Simulation summary

ordered PbS0.2Se0.8 (C2/m), +2% biaxial strain in the (001) plane by HSE06 -> longest S–X distance (X = first-shell neighbor) 3.058 Å, (001) out-of-plane strain -1.369 %
CuS2C2O6F6 (P-1), -0.5% uniaxial strain along [010] by r2SCAN+D3(BJ) -> longest S–X distance (X = first-shell neighbor) 1.461 Å, mean transverse normal strain 0.098 %
LuScIn4S8 (C2/m), -2% biaxial strain in the (010) plane by r²SCAN -> longest S–X distance (X = first-shell neighbor) 2.665 Å, (010) out-of-plane strain 2.445 %
C18H12CuS12 (P-1), +1.5% biaxial strain in the (010) plane by r2SCAN+D3(BJ) -> longest S–X distance (X = first-shell neighbor) 1.743 Å, (010) out-of-plane strain -0.877 %